Q: What does PET-OMAD-S (machine-learned potential) give for SrPdIn4 [P21/m]?
A: The unit cell volume is 288.0 Å³ and the number of atoms in the cell is 12.

Q: What does PBEsol give for Al<sub>8</sub>Sc<sub>3</sub>Ba [P3m1]?
A: The cell volume V is 233.4 Å³, the number of formula units Z is 1 and the volume per atom is 19.45 Å³.

Task: estimate the PET-OMAD-S (machine-learned potential) result for HfZrNbN3 [P-3m1].
Answer: unit cell volume (12 atoms) 134.4 Å³

Task: estimate the r2SCANh result for MoNb<sub>10</sub>PdSr<sub>8</sub>Tl<sub>4</sub>O<sub>40</sub> [P4/m].
Answer: cell volume V 923.5 Å³, number of atoms in the cell 64 and volume per atom 14.43 Å³

Task: estimate the MS2 result for BaV2O5(SeO3) [Pnma].
Answer: cell volume 683.0 Å³, number of atoms in the cell 48 and volume per atom 14.23 Å³

Task: estimate the LDA result for PbSnSeTe [P4/mmm].
Answer: unit-cell volume (Z = 1) 116.1 Å³

Q: What does r2SCAN give for BiNiTb [F-43m]?
A: The cell volume V is 268.3 Å³, the number of atoms in the cell is 12 and the volume per atom is 22.36 Å³.

Q: What does EAM (force field) give for Mo<sub>3</sub>Al [Fm-3m]?
A: The volume of the unit cell (Z = 4) is 260.1 Å³.

Task: estimate the r2SCAN+D4 result for Fe2MnGa [Fm-3m].
Answer: conventional cell volume (Z = 4) 201.4 Å³ and volume per atom 12.59 Å³

Q: What does MS1 give for Al<sub>2</sub>In<sub>2</sub>As<sub>3</sub>P [R3m]?
A: The conventional cell volume (hexagonal axes) is 605.4 Å³ and the number of formula units Z is 3.

Task: estimate the PBE result for IrPtGeSi [Pm].
Answer: volume of the conventional unit cell 125.0 Å³ and number of formula units Z 2

Q: What does PET-OMAD-S+D3(BJ) (machine-learned potential) give for Mg2SO [Cmmm]?
A: The cell volume (Z = 4) is 269.3 Å³.